Computed values

PdPtNi2Ge2 (P4mm) | PBEsol | cell volume V 80.05 Å³ | number of atoms in the cell 6
HgCoMn<sub>4</sub>O<sub>8</sub> (F-43m) | PBE+U | conventional cell volume 674.8 Å³ | number of atoms in the cell 56
AuInTe<sub>2</sub> (I-42d) | MACE-MPA-0 (machine-learned potential) | volume of the conventional unit cell 548.4 Å³ | number of formula units Z 4
CdZnO2 (R3m) | MACE-MPA-0 (machine-learned potential) | volume of the conventional unit cell (hexagonal axes) 350.0 Å³ | number of formula units Z 6
Ti<sub>2</sub>Se (C2/m) | r2SCAN | unit cell volume 435.7 Å³ | number of atoms in the cell 24
Pt<sub>2</sub>TiO<sub>6</sub> (P2/m) | HSE06 | volume of the conventional unit cell 189.2 Å³ | number of formula units Z 2 | volume per atom 10.51 Å³
Cu<sub>2</sub>SnSSe<sub>2</sub> (Cmc2<sub>1</sub>) | optB88-vdW | unit-cell volume 565.8 Å³ | number of atoms in the cell 24 | volume per atom 23.58 Å³
K<sub>3</sub>Au<sub>4</sub> (Cmcm) | r2SCAN | cell volume 807.8 Å³ | number of atoms in the cell 28
Cs<sub>2</sub>La<sub>2</sub>ZnCdSe<sub>6</sub> (Amm2) | PET-OMat-S+D3(BJ) (machine-learned potential) | volume of the unit cell (24 atoms) 782.9 Å³ | volume per atom 32.62 Å³
LiMo<sub>3</sub>N<sub>2</sub>S<sub>4</sub> (Cm) | r2SCAN+rVV10 | unit-cell volume 300.4 Å³ | number of formula units Z 2
InGa7P5As3 (Cm) | PET-OMAD-S (machine-learned potential) | unit cell volume 694.3 Å³ | number of formula units Z 2 | volume per atom 21.70 Å³
VCuPd2 (I-4m2) | MACE-MPA-0 (machine-learned potential) | unit cell volume 112.4 Å³ | number of atoms in the cell 8 | volume per atom 14.05 Å³
Sc3Ta2 (P3m1) | PET-OMAD-S (machine-learned potential) | cell volume (Z = 2) 203.2 Å³
K<sub>2</sub>Se<sub>2</sub>S (Cmc2<sub>1</sub>) | r2SCAN+rVV10 | unit-cell volume 582.2 Å³ | number of formula units Z 4
fcc copper | PBE | cell volume 48.27 Å³ | number of atoms in the cell 4
CdZn2SeTe2 (I-4m2) | LDA | unit cell volume 330.2 Å³ | number of atoms in the cell 12